| Compound | Symmetry | Theory | Remark | Energy of formation [eV/atom] |
|---|---|---|---|---|
| BaMgIrIn2 | P4/mmm, no. 123 | r²SCAN | - | -0.46 |
| Rb2CuCl4 | Cmce, no. 64 | revPBE | - | -1.32 |
| BaSr3AsBiO | I4mm, no. 107 | r2SCAN+D3(BJ)-ATM | - | -1.82 |
| Nd2YTaN4 | C2/c | r²SCAN | - | -1.59 |
| PdPb3Bi2 | I4/mcm | optB86b-vdW | - | -0.08 |
| wolframite-type GaTaO4 | - | HSE06 | - | -2.53 |
| CaIrInGa2Al | Pmma, no. 51 | HSE06 | doubtful: it includes the strain energy of another functional's geometry | -0.58 |
| Ba2CaPt4Zn3 | P-4m2, no. 115 | r²SCAN | - | -0.73 |
| MoAl2 | P6422, no. 181 | MACE-MPA-0 (machine-learned potential) | - | -0.22 |
| K2Tl2Se2S | C2/m, no. 12 | r2SCAN+rVV10 | - | -0.79 |
| LiNiAsO4 | Imma | r2SCAN+U | - | -1.70 |
| LaRhSiO | P4/nmm, no. 129 | r²SCAN | - | -2.14 |